Crystal & Space group & System & Theory & Result \\
\hline
CeFeW3O12 & P-1, No. 2 & - & r²SCAN+U & Js 0.051 T \\
Ag2NiCrF7 weberite & - & at 300 K & r²SCAN+U & cubic anharmonic force as a percentage of the harmonic force at classical thermal displacements 22; 4ph percentage of the scattering rate of heat-carrying modes 26; tunnelling contribution as a percentage of thermal conductivity 49 \\